Computed values

[r2SCAN meta-GGA] Li₄Br₃Cl (space group Pm-3m): conventional cell volume (8 atoms) = 155.0 Å³
[r2SCAN meta-GGA] RuGe (space group Pm-3m): unit-cell volume (Z = 1) = 27.34 Å³
[r2SCAN meta-GGA] Mg7Ga (space group Fm-3m): cell volume = 689.8 Å³, number of formula units Z = 4, volume per atom = 21.56 Å³
[PET-OMAD-S (machine-learned potential)] Cs₂BaSrTe₂F₂ (space group P4mm): cell volume V = 251.7 Å³, number of atoms in the cell = 8
[PET-OMAD-S (machine-learned potential)] RbNa2Cu3P2 (space group R-3m): cell volume V (hexagonal axes) = 472.9 Å³, number of formula units Z = 3
[r2SCAN meta-GGA] Li₂BiO₂(IO₃) (space group Pnnm): conventional cell volume (Z = 4) = 503.3 Å³
[PET-MAD-S 1.6+D3(BJ) (machine-learned potential)] Ag₃TiF₇ (space group R3m): unit-cell volume (hexagonal axes, 33 atoms) = 426.5 Å³, volume per atom = 12.93 Å³
[PET-MAD-S 1.6 (machine-learned potential)] Sr₃In₂Sn₂ (space group Immm): cell volume V = 475.4 Å³, number of formula units Z = 2
[SCAN] CsCuS₆ (space group P-1): unit cell volume (32 atoms) = 823.0 Å³, volume per atom = 25.72 Å³
[optB86b-vdW] YScNb₂O₈ (space group P2): unit cell volume (Z = 1) = 144.8 Å³
[r2SCAN meta-GGA] LuNiBC (space group P4/nmm): conventional cell volume = 90.80 Å³, number of formula units Z = 2
[r2SCAN meta-GGA] KAg₃O₂ (space group Ibam): unit cell volume = 434.6 Å³, number of atoms in the cell = 24
[HSEsol] Bi2In2Te5 (space group Cm): unit cell volume = 592.2 Å³, number of atoms in the cell = 18, volume per atom = 32.90 Å³
[HSE06 hybrid DFT] Cd₅Hg₂S₆Se (space group Imm2): volume of the conventional unit cell = 730.8 Å³, number of formula units Z = 2
[PET-OMat-S (machine-learned potential)] InGa₃Al₂N₆ (space group Cm): unit-cell volume (24 atoms) = 288.0 Å³
[r2SCAN meta-GGA] GeSiO4 (space group I-4): unit cell volume = 183.4 Å³, number of formula units Z = 2
[r2SCAN+rVV10] Mn₂PtAl₂ (space group C2/m): unit-cell volume = 140.4 Å³, number of atoms in the cell = 10, volume per atom = 14.04 Å³
[DFT-LDA] H2CdTiO4 (space group Pm): unit cell volume (8 atoms) = 72.80 Å³, volume per atom = 9.100 Å³
[r2SCAN meta-GGA] Ac₃PtGe₂ (space group Pnma): volume of the conventional unit cell (Z = 4) = 724.8 Å³
[r2SCAN meta-GGA] CdSiPAs (space group I2₁2₁2₁): conventional cell volume = 360.7 Å³, number of atoms in the cell = 16
[DFT (PBEsol)] MoCo₈ (space group I4/mmm): volume of the conventional unit cell (18 atoms) = 193.2 Å³, volume per atom = 10.74 Å³
[DFT (PBEsol)] rock-salt uranium monoxide: cell volume = 109.9 Å³, number of formula units Z = 4
[r2SCAN meta-GGA] Al₃O₄F (space group Cmcm): conventional cell volume (32 atoms) = 323.8 Å³, volume per atom = 10.12 Å³
[DFT (PBEsol)] LiZn (space group R-3m): unit cell volume (hexagonal axes, 6 atoms) = 85.91 Å³